Simulation summary

crystal, space group, system, method, remark, result
D019 GaTi3, #194, -, PET-OMat-S (machine-learned potential), -, lowest optical-branch frequency at the BZ center (negative for an imaginary mode) 82.53 cm-1
Cl2CsO3SeY, #14, -, r²SCAN+rVV10, -, Cs-projected mean phonon frequency 54 cm-1; Y-projected mean phonon frequency 181 cm-1; Se-projected mean phonon frequency 256 cm-1; Cl-projected mean phonon frequency 136 cm-1; O-projected mean phonon frequency 431 cm-1
NbNiRu2, #123, -, r2SCAN, -, plasma frequency 6.14 eV; RMS Fermi velocity 4.86 ×10⁵ m/s; ρ0λ product 7.23 ×10⁻¹⁶ Ω m²; lowest plasma frequency ωp 5.71 eV; max. plasma freq. 6.35 eV; product of resistivity and electron mean free path along the most favourable axis 6.73 ×10⁻¹⁶ Ω m²
Ag2CaSe4Si, #23, strontium replacing silver (Sr(Ag)), HSE06, further charges may be stable, (0/+1) donor level above the valence band 0.79 eV; (0/+1) donor level below the conduction band 0.01 eV